First-principles data

crystal, symmetry, case, method, remark, result
Sr₄Au, "I4/m, tetragonal", -, DFT (r2SCAN), -, formation energy relative to the convex hull 60 meV/atom; cohesive energy of the solid 2.42 eV atom⁻¹; calculated density 4.19 g cm⁻³; DFT+SOC formation energy -0.305 eV atom⁻¹
BaBi2F12, P1, -, hybrid DFT (HSE06), -, calculated E_gap 4.62 eV
MgPdPt₂O₆, "Cmmm, orthorhombic", "F substituting for O, site 4j at 0 0.15 0.5", r2SCAN with HSE06 band edges, further charges may be stable, "spectral width of the emission at T = 300 K (h⁺ capture, initial q = 0) 0.44 eV"
Na3Ca2SbO6, Fddd, -, DFT (r2SCAN), -, volume per atom 12.8 Å^3/atom
ScPd₅Al₄, "P4/mmm, tetragonal", -, DFT (r2SCAN), -, Re εr at 633 nm wavelength -7.4; absorptive part ε2 of the complex permittivity for 633 nm light 6.2
potassium hexafluorozirconate, "C2/c, monoclinic", -, DFT (r2SCAN), -, "b-axis hole mass mh,b 7.2 m_0; mh* normal to the bc plane 12 m_0"
carbon diselenide, "P4₂/mnm, tetragonal", -, HSE06+BSE, -, lowest direct exciton binding energy 2.227 eV; E_opt (first bright exciton) 2.618 eV
CaAg2Se2, P-3m1, -, DFT (PBEsol), -, bulk modulus B0 61 GPa